Calculated properties

Formula & Symmetry & Functional & Remark & Result \\
\hline
TaTe₂ (tantalum ditelluride) & No. 194 & r2SCAN+D3(BJ) & - & volume of the conventional unit cell 164.4 Å³; number of atoms in the cell 6 \\
VSe (vanadium monoselenide) & No. 194 & r2SCAN+rVV10 & - & conventional cell volume 72.56 Å³; number of atoms in the cell 4 \\
Ta2MoWC2 & P3m1 & MACE-MPA-0 (machine-learned potential) & - & unit-cell volume (6 atoms) 79.36 Å³ \\
Pb2ZnSnS4 & Pmm2 & PET-OMAD-S (machine-learned potential) & - & unit cell volume (Z = 1) 182.1 Å³ \\
AsCa₂Cd₂I₂Sb & No. 42 & DFT-PBE & - & unit cell volume 1356 Å³; number of atoms in the cell 32; volume per atom 42.38 Å³ \\
In₄Se₈Sn & No. 160 & DFT-PBEsol & - & conventional cell volume (hexagonal axes, 39 atoms) 1048 Å³ \\
Co₅GeSi₄ & No. 83 & r2SCAN+rVV10 & - & cell volume 106.8 Å³; number of atoms in the cell 10 \\
Ca2Zn3 & Immm & BLYP & - & conventional cell volume 234.4 Å³; number of atoms in the cell 10; volume per atom 23.44 Å³ \\
Ta3W2 & I4/mmm & DFT-HSE06 & - & unit-cell volume 170.6 Å³; number of formula units Z 2 \\
Fe₅Ni & No. 123 & PET-OMat-S (machine-learned potential) & not the ground state & cell volume V (6 atoms) 69.36 Å³ \\
Mg₅SSe₃Te & No. 8 & PET-OMAD-S (machine-learned potential) & - & unit cell volume 415.6 Å³; number of formula units Z 2; volume per atom 20.78 Å³ \\
PbCuAsO4 & P-1 & r2SCAN+U & - & cell volume V (Z = 2) 215.0 Å³ \\